Compound & Space group & Case & Functional & Remark & Result \\
\hline
TiRhBi & F-43m & at 600 K & r2SCAN & - & lattice thermal conductivity 5.5 W/(m K); isotopically pure lattice thermal conductivity 5.6 W/(m K); lattice thermal conductivity in 100 nm grains 3.6 W/(m K); lattice thermal diffusivity 2.7 mm²/s; isochoric heat capacity 2.03 MJ/(m³ K); heat capacity weighted anharmonic linewidth percent of frequency 1.5 \\
Rb2S(111)/ZnV2O6(201) interface & - & - & r2SCAN+rVV10 with HSE06 band edges & - & valence offset (film less substrate) 2.66 eV; conduction offset (film less substrate) 2.04 eV \\
glassy 22.8PbO·5.8Bi2O3·13Al2O3·58.5SiO2 & - & - & r2SCAN+rVV10 & a learned potential made the glass & harmonic heat capacity (100 K) 0.182 J/(g K); harmonic heat capacity (150 K) 0.259 J/(g K); harmonic heat capacity (200 K) 0.323 J/(g K); harmonic heat capacity (250 K) 0.374 J/(g K); harmonic heat capacity (300 K) 0.417 J/(g K); harmonic heat capacity (400 K) 0.478 J/(g K) \\
tetragonal Cu1 Ga1 Mg2 S4 & I-4, no. 82 & - & r2SCAN & doubtful & hole mass (harmonic mean over directions) 1.013 m_e \\